| Compound | Symmetry | Case | Method | Result |
|---|---|---|---|---|
| magnesium selenate | Pnma, no. 62 | free carriers (electrons) | r²SCAN+SOC | Seebeck coefficient at 300 K and a carrier concentration of 1e+18 cm⁻³ -416 μV K⁻¹; Seebeck coefficient at 300 K and a carrier concentration of 1e+19 cm⁻³ -225 μV K⁻¹; Seebeck coefficient at 300 K and a carrier concentration of 1e+20 cm⁻³ -76 μV K⁻¹ |
| intermetallic Ca$_5$Zn$_2$Ga | I4/mcm, no. 140 | - | DFT (r2SCAN) | K 31.7 GPa |